Simulation summary

WMo2Al8 (C2/m) | r²SCAN | elastic constant (C46): -19.5 GPa
orthorhombic In4Se3 (Pnnm) | r2SCAN+rVV10 | elastic constant (C11): 66.4 GPa | elastic constant (C12): 19.0 GPa | elastic constant (C13): 20.8 GPa | elastic constant (C22): 39.7 GPa | elastic constant (C23): 31.4 GPa | elastic constant (C33): 67.9 GPa
Ba3Se2S (Immm) | r2SCAN+rVV10 | elastic constant (C44): 16.7 GPa | elastic constant (C55): 41.8 GPa | elastic constant (C66): 16.8 GPa
orthorhombic AlPSe4 (I222) | r2SCAN+rVV10 | elastic constant (C44): 11.1 GPa | elastic constant (C55): 6.9 GPa | elastic constant (C66): 1.3 GPa
rhombohedral Sc4PdPt2Zn (R-3m) | r²SCAN | elastic constant (C11): 187 GPa | elastic constant (C12): 100 GPa | elastic constant (C13): 90.2 GPa | elastic constant (C33): 199 GPa | elastic constant (C44): 29.7 GPa | elastic constant (C14): -14.5 GPa
K2PbP4O12 (I-4) | r²SCAN | elastic constant (C16): -4.1 GPa
monoclinic TeSe2 (P2) | r2SCAN+rVV10 | elastic constant (C44): 7.1 GPa | elastic constant (C55): 24.1 GPa | elastic constant (C66): 22.3 GPa | elastic constant (C15): 1.9 GPa | elastic constant (C25): 9.1 GPa | elastic constant (C35): -9.0 GPa
NiAu2Ga2 (P21/m) | r²SCAN | elastic constant (C11): 146 GPa | elastic constant (C12): 127 GPa | elastic constant (C13): 95.2 GPa | elastic constant (C22): 163 GPa | elastic constant (C23): 104 GPa | elastic constant (C33): 189 GPa
rhombohedral Sr3Ca5Te8 (R-3m) | r2SCAN+rVV10 | elastic constant (C11): 71.6 GPa | elastic constant (C12): 20.1 GPa | elastic constant (C13): 27.1 GPa | elastic constant (C33): 65.0 GPa | elastic constant (C44): 33.0 GPa | elastic constant (C14): -10.0 GPa
La2Ni5Cu5 (Pmmm) | r²SCAN | elastic constant (C44): 47.3 GPa | elastic constant (C55): 64.5 GPa | elastic constant (C66): 53.2 GPa
orthorhombic Ba10TiRu4O20 (Fmm2) | r²SCAN | elastic constant (C44): 42.6 GPa | elastic constant (C55): 75.9 GPa | elastic constant (C66): 42.6 GPa
monoclinic La6Bi3Te2Se (C2/m) | r2SCAN+rVV10 | elastic constant (C44): 64.3 GPa | elastic constant (C55): 24.9 GPa | elastic constant (C66): 21.0 GPa | elastic constant (C15): 19.9 GPa | elastic constant (C25): -10.3 GPa | elastic constant (C35): -8.1 GPa